First-principles data

| formula | space group | functional | result |
|---|---|---|---|
| NaAg2TcF8 | P2/m, No. 10 | HSE06 | calculated smallest valence-to-conduction band separation at the same k-point 0.89 eV |
| shandite-type Ni3In2S2 | - | r2SCAN | intrinsic resistivity at 300 K 25.0 uOhm cm |
| Zr4AuInC2 | P-6m2, No. 187 | r2SCAN | mean Bader basin volume V_Bader of Zr 14.0 Å³; mean Bader basin volume V_Bader of Au 26.7 Å³; mean Bader basin volume V_Bader of In 29.1 Å³; mean Bader basin volume V_Bader of C 14.9 Å³ |
| Sr2MgSbAs | Cmc21 | r2SCAN+rVV10 | V/N 31.2 A^3/atom |